r2SCAN with HSE06 band edges predicts that interstitial H in NaZnP (P4/nmm) has an E(-1/+1) - E$_{VBM}$ of 0.95 eV and an E$_{CBM}$ - E(-1/+1) of 0.81 eV.

r2SCAN with HSE06 band edges predicts that W at an interstitial site in w-aluminum nitride (remark: further charges may be stable) has an E(0/+1) - E$_{VBM}$ of 3.93 eV and an E$_{CBM}$ - E(0/+1) of 1.67 eV.